Ga2Te3 in I41md, electrons by r2SCAN + spin-orbit coupling (remark: The undoped crystal's own electrons and holes change the coefficient by 10 μV/K or more up to 10¹⁸ per cm³ at 900 K, and the second set's often at heavier doping and lower temperature too. Those values hang on the gap, and on giving electrons and holes the same relaxation time. r2SCAN usually makes a gap too narrow. HSE06 gives these bands a gap of 1.41 eV) -> thermoelectric power (TEP) at 300 K with doping of 1e+18 per cubic centimetre -501 uV/K, thermoelectric power (TEP) at 300 K with doping of 1e+19 per cubic centimetre -306 uV/K, thermoelectric power (TEP) at 300 K with doping of 1e+20 per cubic centimetre -137 uV/K, thermoelectric power (TEP) at 300 K with doping of 1e+21 per cubic centimetre -41 uV/K
melt-quenched amorphous Ge–Sb–Se (40 at.% Ge, 29 at.% Sb and 31 at.% Se) by r2SCAN+rVV10 (remark: a learned potential made the glass) -> harmonic specific heat at 100 K 0.202 J g⁻¹ K⁻¹, harmonic specific heat at 150 K 0.238 J g⁻¹ K⁻¹, harmonic specific heat at 200 K 0.255 J g⁻¹ K⁻¹, harmonic specific heat at 250 K 0.264 J g⁻¹ K⁻¹, harmonic specific heat at 300 K 0.269 J g⁻¹ K⁻¹, harmonic specific heat at 400 K 0.274 J g⁻¹ K⁻¹
monoclinic CEuFO₃ in C2 by r2SCAN -> E_form -2.60 eV per atom
BiPSe3 in P21/m, on the lattice of BiAsSe3 by PBEsol -> theoretical Eg^dir 0.559 eV